DFT results

| Compound | Space group | Functional | Result |
|---|---|---|---|
| Mg4AuSn intermetallic | R-3m | r2SCAN | interband imaginary permittivity ε″ at 0.5 eV 36; interband imaginary permittivity ε″ at 0.75 eV 65; interband imaginary permittivity ε″ at 1 eV 31; interband imaginary permittivity ε″ at 1.25 eV 16; interband imaginary permittivity ε″ at 1.5 eV 11; interband imaginary permittivity ε″ at 2 eV 6.6 |
| Ir6Zn5Ga intermetallic | Immm | r2SCAN | interband imaginary permittivity ε″ at 3 eV 12; interband imaginary permittivity ε″ at 5 eV 5.5 |
| yttrium palladium antimonide Y3Pd12Sb | P4/mmm | r2SCAN | interband imaginary permittivity ε″ at 0.5 eV 44; interband imaginary permittivity ε″ at 0.75 eV 33; interband imaginary permittivity ε″ at 1 eV 27; interband imaginary permittivity ε″ at 1.25 eV 21; interband imaginary permittivity ε″ at 1.5 eV 20; interband imaginary permittivity ε″ at 2 eV 18 |
| Y2Pt4CuSi3 | P-4m2 | r2SCAN | interband imaginary permittivity ε″ at 0.5 eV 50; interband imaginary permittivity ε″ at 0.75 eV 49; interband imaginary permittivity ε″ at 1 eV 32; interband imaginary permittivity ε″ at 1.25 eV 21; interband imaginary permittivity ε″ at 1.5 eV 18; interband imaginary permittivity ε″ at 2 eV 15 |
| SmCd2 intermetallic | P6/mmm | r2SCAN | interband imaginary permittivity ε″ at 3 eV 12; interband imaginary permittivity ε″ at 5 eV 8.1 |
| IrPtGe6S2 | P-1 | r2SCAN | interband imaginary permittivity ε″ at 3 eV 16; interband imaginary permittivity ε″ at 5 eV 12 |
| titanium nickel phosphide Ti3Ni4P4 | Immm | r2SCAN | interband imaginary permittivity ε″ at 3 eV 13; interband imaginary permittivity ε″ at 5 eV 8.7 |
| BaPt2Zn4 intermetallic | P42/mnm | r2SCAN | interband imaginary permittivity ε″ at 3 eV 12; interband imaginary permittivity ε″ at 5 eV 5.2 |
| MnNi2PdN | P4/mmm | r2SCAN | interband imaginary permittivity ε″ at 3 eV 12; interband imaginary permittivity ε″ at 5 eV 8.1 |
| Hf5Ru4Ag intermetallic | P4/mmm | r2SCAN | interband imaginary permittivity ε″ at 0.5 eV 47; interband imaginary permittivity ε″ at 0.75 eV 34; interband imaginary permittivity ε″ at 1 eV 31; interband imaginary permittivity ε″ at 1.25 eV 27; interband imaginary permittivity ε″ at 1.5 eV 24; interband imaginary permittivity ε″ at 2 eV 19 |
| barium calcium aluminum germanide BaCa2Al2Ge2 | Immm | r2SCAN | interband imaginary permittivity ε″ at 0.5 eV 2.3; interband imaginary permittivity ε″ at 0.75 eV 5.4; interband imaginary permittivity ε″ at 1 eV 8.0; interband imaginary permittivity ε″ at 1.25 eV 11; interband imaginary permittivity ε″ at 1.5 eV 9.5; interband imaginary permittivity ε″ at 2 eV 12 |
| La2NiRh3Sn4 intermetallic | P-4m2 | r2SCAN | interband imaginary permittivity ε″ at 0.5 eV 78; interband imaginary permittivity ε″ at 0.75 eV 46; interband imaginary permittivity ε″ at 1 eV 29; interband imaginary permittivity ε″ at 1.25 eV 16; interband imaginary permittivity ε″ at 1.5 eV 14; interband imaginary permittivity ε″ at 2 eV 12 |